compound  space group  system  theory  result
Sc2BiAs  P63/mmc  -  DFT (r2SCAN)  density of states at the Fermi energy 0.23 per eV per atom
Ag2MgS4Sb  I-4, no. 82  -  r2SCAN+rVV10  modulus of the antimony nuclear quadrupole coupling e²Qq/h 16.8 MHz; max. NQR freq. (Sb) 5.03 MHz; main component Vzz of the EFG tensor at S 11.5 ×10²¹ V/m²; η of the EFG at S 0.13; modulus of the sulfur nuclear quadrupole coupling e²Qq/h 19.3 MHz; max. NQR freq. (S) 9.67 MHz
BeGeSb2  I-42d  (101) surface, ending in half a plane of Sb over Be  r2SCAN+rVV10  tensile surface stress τ averaged over in-plane directions 2.3 N/m
Ga4Pt3RhY2  P-4m2, no. 115  -  DFT (r2SCAN)  DOS at the Fermi level (SOC included) 0.57 per eV per atom